Ni₂Zr₂Hf (No. 127) by r²SCAN -> states at the Fermi level 1.01 per eV per atom
DyPt2Si2 (I4/mmm) by r²SCAN -> states at the Fermi level 0.52 per eV per atom
Ir₂Rh₆Nb (No. 12) by r²SCAN -> states at the Fermi level 1.03 per eV per atom
La2MnScSe5 (Cmc21) by r²SCAN -> states at the Fermi level 0.48 per eV per atom
AlMg (No. 88) by r²SCAN -> states at the Fermi level 0.39 per eV per atom
IrPbTlO₄ (No. 74) by r²SCAN -> states at the Fermi level 0.11 per eV per atom
Sn₄PtIr₃Ca₂ (No. 115) by r²SCAN -> states at the Fermi level 0.55 per eV per atom
MnAl3 (P42/mnm) by r²SCAN -> states at the Fermi level 0.099 per eV per atom